Simulation summary

* tetragonal BaTiO3 (P4mm): HSE06 total magnetization per formula unit 0.00 μB
* Pd₅In₃ (Pbam, orthorhombic): r2SCAN total magnetization per formula unit 0.00 μB
* Ti₆Rh₇Al₁₆ (Fm-3m, cubic): r2SCAN (remark: the magnetic order is undecided) total magnetization per formula unit 0.69 μB
* NiRhIr (Imm2, orthorhombic): r2SCAN total magnetization per formula unit 0.00 μB
* Tl2V2HBr5 (Cm): r2SCAN+U+rVV10 total magnetization per formula unit 0.00 μB
* D022 VPd₃ (I4/mmm, tetragonal): r2SCAN (remark: not the ground state) total magnetization per formula unit 1.07 μB
* LuCr4Si2 (Pnnm): r2SCAN (remark: the magnetic order is undecided) total magnetization per formula unit 0.74 μB
* Sr₂MnSeO₆ (I4/m, tetragonal): r2SCAN (remark: not the ground state) total magnetization per formula unit 3.00 μB
* Sc2MnNi2Sn (P-3m1): LDA (remark: another spin order may be lower) total magnetization per formula unit 3.27 μB
* kotoite-type manganese orthoborate: HSE06 total magnetization per formula unit 0.00 μB
* Ag₂RhF₆ (P2₁/c, monoclinic): r2SCAN total magnetization per formula unit 1.00 μB
* HfCrB₄ (Cmmm, orthorhombic): r2SCAN total magnetization per formula unit 0.00 μB
* NbCoNiSi2 (F222): LDA (VWN) total magnetization per formula unit 0.00 μB
* Ba₃Fe₂PbO₉ (P-3m1, trigonal): r2SCAN total magnetization per formula unit 8.00 μB
* Fe3Ni2 (P4/mmm): r2SCAN total magnetization per formula unit 9.76 μB
* HfMn₄In (F-43m, cubic): r2SCAN total magnetization per formula unit 0.00 μB
* TiV₂O₄ (Fd-3m, cubic): r2SCAN total magnetization per formula unit 0.00 μB
* Hf2CrNi (P4/mmm): OFR2 total magnetization per formula unit 0.80 μB
* TiCoPt (Cmcm, orthorhombic): r2SCAN total magnetization per formula unit 0.00 μB
* Ta₇Al (Im-3m, cubic): r2SCAN total magnetization per formula unit 0.00 μB
* Tm₁₀S₁₉ (P4₂/n, tetragonal): r2SCAN+rVV10 (remark: 4f moments left out) total magnetization per formula unit 0.00 μB
* FeThI₅Br (P-1, triclinic): r2SCAN+U+rVV10 total magnetization per formula unit 0.00 μB
* PuAl (P4/mmm): OFR2 (remark: another spin order may be lower) total magnetization per formula unit 5.24 μB
* Cs₂CdSn (P4₂/m, tetragonal): r2SCAN+rVV10 total magnetization per formula unit 0.00 μB
* ScCrB₄ (P6/mmm, hexagonal): r2SCAN total magnetization per formula unit 0.00 μB
* NaNiTiO₄ (Imma, orthorhombic): r2SCAN (remark: another spin order may be lower) total magnetization per formula unit 1.00 μB
* Rb₂TeS (Pnma, orthorhombic): r2SCAN total magnetization per formula unit 0.00 μB
* CeTe3 (Cmcm): rev-vdW-DF2 (remark: in its own antiferromagnetic order) total magnetization per formula unit 0.00 μB
* Nb₂VO₇ (C2, monoclinic): r2SCAN+U+rVV10 total magnetization per formula unit 0.00 μB
* RbPuBrCl₃ (C2/m, monoclinic): r2SCAN+U total magnetization per formula unit 5.00 μB
* Y₄ScNi₂Bi (I4/mcm, tetragonal): PBE total magnetization per formula unit 0.00 μB
* HfIr3 (Pm-3m): r2SCAN total magnetization per formula unit 0.00 μB